Computed values

With r²SCAN+rVV10, we obtain for BaGa2Te4 (P4/nbm) a formation energy of -0.93 eV per atom.
With r²SCAN+SOC, we obtain for Cd2Hg2ZnS5 (I-4m2) a hole mass (harmonic mean over directions) of 0.259 m_e.
With r²SCAN with spin–orbit coupling, we obtain for In2Te2S (Imm2) a undoped conductivity over relaxation time (900 K) of 0.0014 ×10¹⁸ per Ω m s.
With HSE06 hybrid DFT, we obtain for In5GaP6 (P3m1) a calculated smallest direct gap of 1.267 eV.
Calculations on SrHfF6 (Fm-3m) (relaxed from R-3) with r2SCAN meta-GGA yield a formation energy of -4.13 eV per atom.
With HSE06 hybrid DFT, we obtain for the hydrogen-oxygen pair (H_i–O_C) in zinc blende SiC a binding energy (positive if they attract) (Fermi level at the valence band's top) of -0.81 eV, a binding energy (positive if they attract) (Fermi level at mid-gap) of 0.55 eV, a binding energy (positive if they attract) (Fermi level at the conduction band's bottom) of 1.45 eV and a binding energy (positive if they attract) (between neutral defects) of 2.42 eV.
With r²SCAN+rVV10, we obtain for C5H8O4 (C2/c) a mean Bader charge (C) of 0.67 e, a mean Bader charge (H) of 0.20 e and a mean Bader charge (O) of -1.25 e.
With r²SCAN+U, we obtain for Mn3(P2O7)2 (P1) an elastic constant (C11) of 113 GPa, an elastic constant (C12) of 41.1 GPa, an elastic constant (C13) of 36.1 GPa, an elastic constant (C22) of 130 GPa, an elastic constant (C23) of 31.0 GPa and an elastic constant (C33) of 50.4 GPa.
With r²SCAN+rVV10, we obtain for RbKAuSb (Ama2) a quadrupole coupling size (K) of 0.853 MHz, a highest NQR line (K) of 0.445 MHz, a field gradient Vzz (Sb) of -14.1 ×10²¹ V/m², a field gradient's asymmetry (Sb) of 0.02, a quadrupole coupling size (Sb) of 185 MHz and a highest NQR line (Sb) of 55.4 MHz.
With r²SCAN with HSE06 band edges, we obtain for niobium replacing tin (NbSn) in BaSnF6 (R-3) a zero phonon line (hole capture at charge 0) of 5.68 eV, a relaxation energy (hole capture at charge 0) of 1.58 eV, a mean phonon energy (hole capture at charge 0) of 60 meV, a lower bound on the Huang Rhys factor (hole capture at charge 0) of 26.3 and an emission peak if radiative (hole capture at charge 0) of 4.10 eV.
Calculations on PdAu7 (Fm-3m) with r2SCAN meta-GGA yield a permittivity at 633 nm (ε1) of -9.2 and a permittivity at 633 nm (ε2) of 9.2.
With PBEsol+DMFT, we obtain for Ta2VC (P63/mmc) a largest lasting moment of a d shell in the paramagnet of 0.879 μB, a largest instantaneous moment of a d shell of 2.120 μB and a mass enhancement of the quasiparticles of 1.511.
With r²SCAN shifted to the HSE06 gap, we obtain for HgCdO2 (C2/m) a refractive index at 589 nm (along b) of 2.17, a refractive index at 589 nm (at 10° from a) of 2.21 and a refractive index at 589 nm (at 21° from c) of 2.57.
Calculations on LaRuAl4Ge2 (P4/mmm) with r2SCAN meta-GGA yield an electrons per atom (filled shells, La 5d) of 2.1, a band centre from the Fermi level (filled shells, La 5d) of -3.10 eV, an electrons per atom (filled shells, La 4f) of 0.2, a band centre from the Fermi level (filled shells, La 4f) of -1.62 eV, an electrons per atom (filled shells, Ru 4d) of 7.8 and a band centre from the Fermi level (filled shells, Ru 4d) of -2.64 eV.
Calculations on LaNdAl2O6 (I-42m) with r2SCAN meta-GGA (remark: 4f levels left out) yield a calculated band gap of 3.89 eV.
Calculations on La4Ru2Zn (R-3m) with r2SCAN meta-GGA yield a unscreened plasma energy of free electrons of 2.68 eV, a least unscreened plasma energy over polarisations of 2.52 eV, a lowest plasmon of 10.25 eV, a sunlight absorbed by an opaque piece of 44 %, a daylight through a 10 nm film of 24 % and a width of hyperbolic range of 0.00 eV.
With r²SCAN+U, we obtain for RbPuTiBr6 (C2/c) an energy above hull of 21 meV/atom and a density of 4.11 g/cm³.
Calculations on K3Ca2OsO6 (C2/m) with r2SCAN meta-GGA yield a mean electron effective mass of 9.10 electron masses.
Calculations on an oxygen vacancy defect (VO) in ZnTaO3F (P-1) (2i site at (0.24, 0.31, 0.5), under the growth conditions most favorable for the defect) with r²SCAN with HSE06 band edges (remark: further charges may be stable) yield a formation energy with Fermi level at valence band top (charge +2) of -5.97 eV, a formation energy with Fermi level at valence band top (charge +1) of -1.44 eV, a formation energy with Fermi level at valence band top (charge 0) of 2.24 eV, a formation energy with Fermi level at valence band top (charge -1) of 7.06 eV and a formation energy with Fermi level at valence band top (charge -2) of 13.11 eV.
With r2SCAN meta-GGA, we obtain for Zr2Bi (I4/mmm) a states at the Fermi level per eV per atom of its element (Zr 4d) of 0.85, a states at the Fermi level per eV per atom of its element (Bi 6s) of 0.007 and a states at the Fermi level per eV per atom of its element (Bi 6p) of 0.090.
Calculations on LaMg15 (P-6m2) with r2SCAN meta-GGA yield a formation energy of 0.02 eV per atom.
Calculations on Ga5AlAs4Sb2 (Pmm2) with HSE06 hybrid DFT yield a lowest optical phonon at the zone centre (negative if imaginary) of 51.16 cm⁻¹.
Calculations on HfZrPd2Sn2 (Pm) with r²SCAN with spin–orbit coupling yield a valence split off energy of 0.062 eV, a valence spin splitting of 11 meV, a conduction spin splitting of 0.00 meV and a conduction spin splitting coefficient α of 0.08 eV Å.
Calculations on ZrMnGe (P4/nmm) with r2SCAN meta-GGA yield a resistivity times mean free path along worst axis of 26.8 ×10⁻¹⁶ Ω m² and a spin polarisation of current of 34 %.